formula, space group, case, method, remark, result
Sc4Ni2In5, "P2/m, No. 10", -, r2SCAN meta-GGA, -, shear modulus 44 GPa; Young's modulus 112 GPa
V3SnN, "Pm-3m, No. 221", -, HSE06 hybrid DFT, -, lowest optical phonon at the zone centre (negative if imaginary) 173.5 cm⁻¹
filled β-cristobalite-type CsTaN2, Fd-3m, -, DFT (PBEsol), -, lowest optical phonon at the zone centre (negative if imaginary) -110.9 cm⁻¹; mean electronic relative permittivity 6.389; long-wavelength refractive index (mean over directions) 2.528; birefringence (extraordinary less ordinary index) 0.000
Sr3V2O6, "P-1, No. 2", -, r2SCAN+U and PBEsol+U, -, electronic permittivity 5.17; ionic permittivity 11.9; refractive index 2.27; birefringence 0.409; reflectance below the gap 0.152; electronic polarisability 20.2 Å³ per formula unit
CeZr2F11, Ibam, -, r2SCAN+U, -, electron density of states mass 26 m_e; effective density of conduction states at 300 K 3.3e+21 per cm³; distance to the next conduction band of its spin 0.00 eV; distance to the conduction bottom of the other spin 0.50 eV; hole density of states mass 25 m_e; effective density of valence states at 300 K 3.2e+21 per cm³
Rb3KTl2I6, "C2/m, No. 12", -, r2SCAN+rVV10, -, electron mass (along a) 0.44 m_e; electron mass (along b) 0.45 m_e; electron mass (normal to the ab plane) 1.6 m_e
La7Co2Sn3, "Cmmm, No. 65", -, r2SCAN meta-GGA, -, interband ε2 (3 eV) 15; interband ε2 (5 eV) 7.8
Heusler ScCo2Sn, -, at 5 GPa, DFT (PBEsol), -, lowest optical phonon at the zone centre (negative if imaginary) 198.4 cm⁻¹
Bi2CuScS5, "Cmc2_1, No. 36", -, r2SCAN meta-GGA, -, shear modulus 20.8 GPa; Young's modulus 49.4 GPa; Poisson ratio 0.19; density 5.52 g/cm³; hydrostatic bulk modulus 21.2 GPa; universal anisotropy index 1.8
brookite TiO2, -, -, r2SCAN meta-GGA, -, mean longitudinal polar phonon 94 meV
monoclinic RbTaO3, -, n-type carriers, r2SCAN+SOC, "The electrons are so heavy that they may hop rather than move in bands, which the calculation assumes", Seebeck coefficient at 900 K (doping 1e+18 per cm³) -723 μV/K; Seebeck coefficient at 900 K (doping 1e+19 per cm³) -525 μV/K; Seebeck coefficient at 900 K (doping 1e+20 per cm³) -325 μV/K; Seebeck coefficient at 900 K (doping 1e+21 per cm³) -116 μV/K
La2MnNbO6, "P2_1/c, No. 14", (101) surface plane, r2SCAN meta-GGA, -, surface energy 1.02 J/m²